{"compound": "CuSiF6·4H2O", "space_group": "P21/c", "method": "r²SCAN+U+rVV10", "formation energy from the elements [eV per atom]": -1.85}
{"compound": "RaFe2Se4", "space_group": "I4/m, No. 87", "method": "r²SCAN+rVV10", "electric field gradient Vzz at Ra [×10²¹ V/m²]": 11.9, "radium electric field gradient (EFG) asymmetry parameter": 0.00, "electric field gradient Vzz at Fe [×10²¹ V/m²]": -2.04, "iron electric field gradient (EFG) asymmetry parameter": 0.00, "electric field gradient Vzz at Se [×10²¹ V/m²]": -10.6, "selenium electric field gradient (EFG) asymmetry parameter": 0.30}
{"compound": "Rb2Cu2PaSe4", "space_group": "C2/m, No. 12", "method": "r²SCAN+rVV10", "electron DOS mass mde [m₀]": 2.2, "NC (300 K) [cm^-3]": 8.2e+19, "spacing of the two lowest conduction bands in the spin channel of the CBM [eV]": 0.21, "valence band DOS mass [m₀]": 21, "hole effective density of states (Nv) at room temperature [cm^-3]": 2.4e+21, "ΔE to next VB (same spin) [eV]": 0.53}
{"compound": "HgAg2SiS4", "space_group": "I-42m", "method": "DFT-PBEsol", "remark": "doubtful: two programs disagree under PBEsol", "hole conductivity effective mass (directional harmonic mean) [m₀]": 0.849}
{"compound": "Sm2Pt6P3", "space_group": "I41/amd, No. 141", "method": "DFT-r2SCAN", "free-carrier plasma energy without interband screening [eV]": 3.50, "minimum unscreened ħω_p over polarizations [eV]": 1.08, "lowest plasmon excitation energy [eV]": 14.66, "solar absorptance of an opaque sample [%]": 47, "visible transmittance T_vis at a film thickness of 10 nm [%]": 29, "width of the hyperbolic frequency range [eV]": 0.00}
{"compound": "C12H22CaO14", "space_group": "C2", "method": "r²SCAN and r²SCAN+rVV10", "remark": "signs depend on the cell's orientation", "bare electronic contribution to r22 [pm/V]": 0.25, "bare electronic contribution to r43 [pm/V]": 0.11, "bare electronic contribution to r61 [pm/V]": 0.03, "bare electronic contribution to r52 [pm/V]": -0.03, "bare electronic contribution to r32 [pm/V]": 0.11, "bare electronic contribution to r41 [pm/V]": -0.04}
{"compound": "CsPdCl3", "space_group": "Ibam, No. 72", "method": "r²SCAN+rVV10", "shortest Pd–Cl bond length [angstrom]": 2.28, "shortest Cs–Cl bond length [angstrom]": 3.49}
{"compound": "monoclinic ZrO2", "space_group": "P21/c, No. 14", "system": "complex formed by aluminum on the zirconium site and yttrium on the zirconium site", "method": "DFT-HSE06", "remark": "the host may rearrange around Al_Zr–Y_Zr(0)", "Eb (neutral defects, energy released on pairing) [eV]": 1.76}
{"compound": "La4MnOS6", "space_group": "P63mc", "method": "DFT-r2SCAN", "electric field gradient Vzz at Mn [×10²¹ V/m²]": 0.79, "manganese electric field gradient (EFG) asymmetry parameter": 0.00, "abs(CQ) for Mn [MHz]": 6.28, "max. NQR freq. (Mn) [MHz]": 1.88, "electric field gradient Vzz at O [×10²¹ V/m²]": 0.88, "oxygen electric field gradient (EFG) asymmetry parameter": 0.00}
{"compound": "EuOs2P2", "space_group": "I4/mmm, No. 139", "method": "DFT-r2SCAN", "percentage lattice strain Δa/a at 1% volume dilatation": 0.06, "percentage change in lattice constant c for a volume change of 1%": 0.88}
{"compound": "TaMoPt6", "space_group": "Pmm2, No. 25", "method": "DFT-r2SCAN", "real dielectric function ε1(633 nm)": 10, "ε2 at 633 nm": 33}
{"compound": "TcBr3", "space_group": "Pmmn", "method": "r²SCAN+rVV10", "conduction-band effective mass along a [m₀]": 0.83, "electron effective mass along the c axis [m₀]": 5.5, "electron effective mass me* along the b direction [m₀]": 22}
{"compound": "CuGaSiSe4", "space_group": "I-4, No. 82", "method": "r²SCAN's bands fitted to HSE06's (with spin-orbit coupling)", "band-gap energy of the bands employed, from HSE06 with spin-orbit coupling (SOC) [eV]": 2.57}
{"compound": "Cr(NH3)3Br3", "space_group": "P-1, No. 2", "method": "r²SCAN+U+rVV10", "ΔE_hull [meV/atom]": 0.0, "crystal density [g/cm³]": 2.91}
{"compound": "LaCuHf2N4", "space_group": "Cmcm, No. 63", "system": "at 600 K", "method": "DFT-r2SCAN", "lattice thermal conductivity κL in the a direction [W m-1 K-1]": 3.6, "b-axis lattice thermal conductivity [W m-1 K-1]": 2.5, "lattice thermal conductivity κl in the c direction [W m-1 K-1]": 1.9}
{"compound": "Ti3NS3", "space_group": "P21/m", "method": "DFT-HSE06", "theoretical band gap Eg [eV]": 0.00}